First-principles data

crystal & symmetry & case & method & remark & result \\
\hline
Sc₄CNS₂ & P2/m, #10 & - & DFT (r2SCAN) & - & electrons per atom (filled shells, Sc 3d) 1.6; band centre from the Fermi level (filled shells, Sc 3d) -3.51 eV; electrons per atom (filled shells, C 2p) 3.5; band centre from the Fermi level (filled shells, C 2p) -2.55 eV; electrons per atom (filled shells, N 2p) 4.3; band centre from the Fermi level (filled shells, N 2p) -4.00 eV \\
CaZrMn₄Si₄ & P4/mmm, #123 & - & DFT (r2SCAN) & - & bulk modulus 128 GPa \\
CdZnSe₂ & R3m, #160 & - & r²SCAN+rVV10 & - & isochoric specific heat at 298 K 0.284 J/(g K) \\
YMgScS₄ & Imma, #74 & 300 K & DFT (r2SCAN) & - & lattice thermal conductivity (a) 8.1 W/(m K); lattice thermal conductivity (b) 8.9 W/(m K); lattice thermal conductivity (c) 8.3 W/(m K) \\
Sc5Ir4Ga & P4/mmm & - & DFT (r2SCAN) & - & mean Bader basin volume (Sc) 9.9 Å³; mean Bader basin volume (Ir) 24.4 Å³; mean Bader basin volume (Ga) 22.9 Å³ \\
Sn₃GeS₄ & Pm, #6 & - & r²SCAN and r²SCAN+rVV10 & - & electronic permittivity 12.2; ionic permittivity 14.2; refractive index 3.49; birefringence 0.259; reflectance below the gap 0.308; electronic polarisability 35.6 Å³ per formula unit \\
barium hexaferrite & P6₃/mmc, #194 & - & r²SCAN+U & - & electrons per atom (filled shells, Ba 5p) 5.9; band centre from the valence band top (filled shells, Ba 5p) -10.79 eV; electrons per atom (filled shells, Fe 3d) 5.7; band centre from the valence band top (filled shells, Fe 3d) -5.80 eV; electrons per atom (filled shells, O 2p) 5.2; band centre from the valence band top (filled shells, O 2p) -3.16 eV \\
ScNi₉In₂ & R3̄m, #166 & - & DFT (r2SCAN) & - & electrons per atom (filled shells, In 5p) 2.4; band centre from the Fermi level (filled shells, In 5p) -4.30 eV \\
orthorhombic SnS (100) with a tetragonal CuAl₂ (101) overlayer & - & - & r²SCAN+rVV10 & this method failed a lab check: work of separation & work of separation 0.71 J/m² \\
HfZr₂NiPd₃As₄ & Pm, #6 & - & DFT (r2SCAN) & - & shear modulus 58.2 GPa; Young's modulus 153 GPa; Poisson ratio 0.31; density 8.86 g/cm³; hydrostatic bulk modulus 135 GPa; universal anisotropy index 0.19 \\
rubidium hexafluorohafnate & P3̄m1, #164 & - & DFT (r2SCAN) & - & bulk over shear modulus 1.89; longitudinal sound speed 3.10 km/s; transverse sound speed 1.73 km/s; mean sound speed 1.92 km/s; Debye temperature 222 K; minimum lattice thermal conductivity 0.55 W/(m K) \\
MnZrS₃ & P2₁/m, #11 & 300 K & DFT (r2SCAN) & - & frequency below which heat is carried (50%) 60 cm-1; frequency below which heat is carried (90%) 171 cm-1 \\
Na4Ag2AsP & Amm2 & - & DFT (r2SCAN) & - & field gradient Vzz (P) -2.14 ×10²¹ V/m²; field gradient's asymmetry (P) 0.05 \\
Ba₂(PO₄)Br & P2₁/c, #14 & - & DFT (r2SCAN) & - & mean Bader charge (Ba) 1.65 e; mean Bader charge (P) 3.85 e; mean Bader charge (O) -1.58 e; mean Bader charge (Br) -0.82 e \\
LiAlCl4 & I-4 & - & DFT (PBEsol) & - & lowest optical phonon at the zone centre (negative if imaginary) 49.75 cm⁻¹ \\
CaGd4O7 & P-1 & - & DFT (r2SCAN) & - & free path beyond which half of the heat is carried at 300 K by the Boltzmann equation in r2SCAN 39.6 nm; share of the heat-carrying phonons' scattering that is by four-phonon collisions at 300 K by the Boltzmann equation in r2SCAN 6.5 %; rise in the lattice thermal conductivity in r2SCAN at 300 K with one isotope of each element 0.24 % \\